Simulation summary

Q: What does PBE give for CsLiZr2S4 [R-3m, #166]?
A: The unit cell volume (hexagonal axes) is 514.3 Å³, the number of formula units Z is 3 and the volume per atom is 21.43 Å³.

Task: estimate the r²SCAN result for LaAuGa [P63/mmc].
Answer: cell volume V (Z = 2) 142.7 Å³ and volume per atom 23.79 Å³

Q: What does r2SCAN+D3(BJ)-ATM+SOC give for In4AlN5 [I-4m2, #119]?
A: The volume of the unit cell is 286.3 Å³, the number of atoms in the cell is 20 and the volume per atom is 14.32 Å³.

Task: estimate the PET-OMAD-S+D3(BJ) (machine-learned potential) result for YIn2N3 [P-3m1].
Answer: unit cell volume 76.84 Å³ and number of atoms in the cell 6

Task: estimate the r²SCAN result for Y3Ni2B6 [Immm, #71].
Answer: volume of the unit cell (22 atoms) 258.7 Å³ and volume per atom 11.76 Å³

Q: What does PET-OMat-S (machine-learned potential) give for FeCo3Pt2 [P3m1, #156]?
A: The unit-cell volume is 153.8 Å³, the number of formula units Z is 2 and the volume per atom is 12.82 Å³.

Task: estimate the LDA result for 1T-HfS2.
Answer: unit cell volume 62.16 Å³ and number of atoms in the cell 3

Q: What does r2SCAN+D3(BJ) give for ZrS3 [P21/m, #11]?
A: The unit cell volume (Z = 2) is 166.5 Å³.

Task: estimate the GFN1-xTB (tight binding) result for In3P2As [Imm2].
Answer: volume of the unit cell (Z = 2) 324.1 Å³

Q: What does PBEsol give for cubic RuSe2?
A: The unit cell volume is 207.4 Å³ and the number of formula units Z is 4.

Task: estimate the HSE06 result for Y3Lu5O4 [C2, #5].
Answer: volume of the conventional unit cell (24 atoms) 459.7 Å³

Task: estimate the WC result for Cd5ZnSe6 [R3, #146].
Answer: cell volume V (hexagonal axes, 36 atoms) 987.6 Å³

Task: estimate the MACE-MPA-0 (machine-learned potential) result for IrCu3Al8 [C222, #21].
Answer: volume of the unit cell (24 atoms) 364.5 Å³ and volume per atom 15.19 Å³

Task: estimate the CHGNet 0.3.0 (machine-learned potential) result for AlInP2 [P-4m2, #115].
Answer: cell volume 92.15 Å³ and number of atoms in the cell 4

Task: estimate the rigid-ion Morse (force field) result for ZrGeO4 [Cmmm, #65].
Answer: conventional cell volume (12 atoms) 132.7 Å³

Q: What does PET-OMat-S (machine-learned potential) give for Ru5Ge [P-3m1]?
A: The cell volume is 84.79 Å³, the number of atoms in the cell is 6 and the volume per atom is 14.13 Å³.